{"formula": "MoTiHfS₆", "sg": "R3", "xc": "rVV10", "remark": "another spin order may be lower", "total magnetization [μB per formula unit]": 1.83}
{"formula": "Pt₅Cr₃", "sg": "Cmmm", "xc": "GGA-PBEsol", "remark": "doubtful", "total magnetization [μB per formula unit]": 2.85}
{"formula": "CuCdCa₄O₆", "sg": "C2/m", "xc": "TPSS", "remark": "another spin order may be lower", "total magnetization [μB per formula unit]": 1.00}
{"formula": "Ga₂W₄C₃", "sg": "P6₃/mmc", "xc": "r2SCAN meta-GGA", "total magnetization [μB per formula unit]": 0.00}
{"formula": "Fe₃Mo", "sg": "Pm-3m", "xc": "MS-B86bl", "remark": "another spin order may be lower", "total magnetization [μB per formula unit]": 2.00}
{"formula": "VS", "sg": "Cmcm", "xc": "r2SCAN+rVV10", "total magnetization [μB per formula unit]": 0.00}
{"formula": "In3Te2", "sg": "P4/nmm", "xc": "r2SCAN+rVV10", "total magnetization [μB per formula unit]": 0.00}
{"formula": "Ru5RhCo10", "sg": "C222", "xc": "optPBE-vdW", "remark": "doubtful; another spin order may be lower", "total magnetization [μB per formula unit]": 6.90}
{"formula": "LiNbO3-type TiMgO₃", "xc": "GGA-PBE", "total magnetization [μB per formula unit]": 0.00}
{"formula": "Mn₄BiHoCa₂O₁₂", "sg": "Pm", "xc": "r2SCAN meta-GGA", "remark": "4f moments left out", "total magnetization [μB per formula unit]": 14.0}
{"formula": "HfOSe", "sg": "P213", "xc": "r2SCAN meta-GGA", "total magnetization [μB per formula unit]": 0.00}
{"formula": "Co3ZnC", "sg": "Pm-3m", "xc": "GGA-PBE", "remark": "other calculations of this phase find no net moment", "total magnetization [μB per formula unit]": 1.07}
{"formula": "Zn₁₇YNa", "sg": "R3m", "xc": "r2SCAN meta-GGA", "total magnetization [μB per formula unit]": 0.00}
{"formula": "L10 IrMn", "sg": "P4/mmm", "xc": "GGA-PBE", "total magnetization [μB per formula unit]": 0.00}
{"formula": "Pt₈La₃", "sg": "P-4m2", "xc": "r2SCAN meta-GGA", "total magnetization [μB per formula unit]": 0.00}
{"formula": "PdIrBa₂O₆", "sg": "Fm-3m", "xc": "GGA-PBEsol", "remark": "not the ground state", "total magnetization [μB per formula unit]": 3.25}